Simulation summary

According to DFT (r2SCAN), InAgSe2 in P-421m has a cell volume V of 190.2 Å³ and a number of formula units Z of 2.
According to DFT (r2SCAN), tetragonal C2MoN2Zr4 in I4/mmm has a cell volume V of 238.0 Å³ and a number of formula units Z of 2.
At the optB88-vdW level, cubic CuGaIrPd in F-43m shows a cell volume V of 224.7 Å³ and a number of atoms in the cell of 16.
At the DFT (r2SCAN) level, tetragonal InLa2Ni4Si3 in P-4m2 shows a cell volume V of 170.8 Å³, a number of atoms in the cell of 10 and a volume per atom of 17.08 Å³.
At the r2SCAN+rVV10 level, rhombohedral AlAsSeZn in R3m shows a cell volume V (hexagonal axes) of 270.7 Å³, a number of atoms in the cell of 12 and a volume per atom of 22.56 Å³.
At the DFT (r2SCAN) level, rhombohedral GaInO3 in R-3 shows a cell volume V (hexagonal axes) of 333.9 Å³ and a number of formula units Z of 6.
According to HSE06+D3, B8Se6S9 in P63/m has a cell volume V of 1234 Å³ and a number of formula units Z of 2.
At the DFT (r2SCAN) level, tetragonal BaMg11 in I4_1/amd shows a cell volume V (Z = 4) of 1248 Å³.